DFT results

compound  space group  method  formation energy [eV/atom]  experiment
LaYCu2In6  Amm2, no. 38  r²SCAN+SOC  -0.42  -
NbVMn  Imma, no. 74  r2SCAN  -0.10  -
auric fluoride  P6_122, no. 178  r²SCAN+rVV10  -1.15  formation enthalpy = -364 kJ/mol (298 K)
Na2Ca2F7  P-4m2, no. 115  r2SCAN  -3.33  -